According to HSE06+D3, TlBi7O8Cl8 [P4mm, #99] has a calculated E_g of 2.77 eV.
At the r²SCAN level, pyrochlore Ca2Ta2O7 (+1% uniaxial strain parallel to [110]) shows a calculated E_g of 2.69 eV.
At the r²SCAN level, LuMnPO [Pmc2_1, #26] shows a calculated E_g of 0.10 eV.
At the HSE level, Cs3GaU3S8 [R-3m, #166] shows a calculated E_g of 1.28 eV.
According to DD-r²SCANH, TlMgScI2Br4 [C2, #5] has a calculated E_g of 4.92 eV.
According to r²SCAN, Zr3GeAs2 [Immm] has a calculated E_g of 0.00 eV.
At the HSE level, RbCaCl3 [Pm-3m] shows a calculated E_g of 6.28 eV.
According to GGA-PBEsol, Sc2FeZn4Ge2 [I4/mmm, #139] has a calculated E_g of 0.00 eV.